[r2SCAN+rVV10] Br8 Cs1 H2 Sb1 (P-1, no. 2): average QTAIM charge of Cs = 0.88 e, average QTAIM charge of Sb = 1.84 e, average QTAIM charge of H = 0.22 e, average QTAIM charge of Br = -0.39 e
[r²SCAN] Ga2 Mg7 Zn2 (C2/m, no. 12): average QTAIM charge of Mg = 1.29 e, average QTAIM charge of Zn = -2.70 e, average QTAIM charge of Ga = -1.83 e
[r2SCAN+U] YbV4O8 (P21/c): average QTAIM charge of Yb = 2.05 e, average QTAIM charge of V = 2.02 e, average QTAIM charge of O = -1.27 e
[r²SCAN] Pt1 Sb2 Ti5 (I4/mcm, no. 140): average QTAIM charge of Ti = 1.09 e, average QTAIM charge of Pt = -1.98 e, average QTAIM charge of Sb = -1.75 e
[r²SCAN] Pt9 Ti1 Zn2 (P4/mmm, no. 123): average QTAIM charge of Ti = 1.70 e, average QTAIM charge of Pt = -0.36 e, average QTAIM charge of Zn = 0.78 e
[r²SCAN] C1 Ga2 Mo2 (P63/mmc, no. 194): average QTAIM charge of Mo = 0.79 e, average QTAIM charge of Ga = -0.06 e, average QTAIM charge of C = -1.47 e
[r2SCAN+rVV10] Br1 I1 Li1 Tl1 (P63mc, no. 186): average QTAIM charge of Li = 0.90 e, average QTAIM charge of Tl = 0.64 e, average QTAIM charge of I = -0.81 e, average QTAIM charge of Br = -0.72 e
[r²SCAN] N2 S1 Sr2 (C2/c, no. 15): average QTAIM charge of Sr = 1.53 e, average QTAIM charge of N = -0.76 e, average QTAIM charge of S = -1.53 e
[r²SCAN] Au5 Li4 (I4/mmm, no. 139): average QTAIM charge of Li = 0.87 e, average QTAIM charge of Au = -0.70 e
[r²SCAN] MnAu4Ga (P-1): average QTAIM charge of Mn = 1.05 e, average QTAIM charge of Au = -0.44 e, average QTAIM charge of Ga = 0.71 e
[r²SCAN] Cd(BF4)F (C2/c): average QTAIM charge of Cd = 1.57 e, average QTAIM charge of B = 2.52 e, average QTAIM charge of F = -0.82 e
[r²SCAN] PaCo2SiC (Cmcm): average QTAIM charge of Pa = 1.95 e, average QTAIM charge of Co = -0.20 e, average QTAIM charge of Si = -0.10 e, average QTAIM charge of C = -1.45 e